First-principles data

r2SCAN+rVV10 run on SnLa₃As (space group Pnma, orthorhombic) finished: magnetisation = 0.064 T, spin polarisation at Fermi level = 12 %
r²SCAN run on RhNi₂Mn (space group P4/mmm, tetragonal) finished: magnetisation = 1.28 T, spin polarisation at Fermi level = -1 %